DFT results

NaBe2(BO3)F2 in C2, Na migration by the vacancy mechanism, charge: 1, path: the easiest
functional: HSE06 on a learned potential's paths
migration barrier Em: 0.70 eV

wurtzite zinc(II) oxide, Hᵢ migration, q=+1
functional: CCSD(T) embedded in RPA+
remark: this method missed its lab check
barrier to long-range migration in 3D: 0.75 eV

hexagonal lanthana, diffusion of the N_{O}-V_{O} complex, q=+1
functional: RPA+ on r2SCAN's orbitals
remark: this method missed its lab check
(0 0 1) in-plane migration barrier: 0.89 eV

GeO2 in P3121, As migration by the interstitial mechanism, α-quartz, charge +3
functional: r2SCAN meta-GGA
migration energy barrier along the [0 1 0] direction: 0.92 eV
Em (3D, upper bound): 0.99 eV

bixbyite indium(III) oxide in Ia3̄, #206, diffusion of the Be_{In}-V_{In} complex, q=-4
functional: HSE06 hybrid DFT
remark: The guest and the vacancy have formal charges of one sign, so they may repel, and be kept together only by the definition
E_mig for 3D diffusion: 1.87 eV
maximum E_saddle among steps that move the dopant: 1.27 eV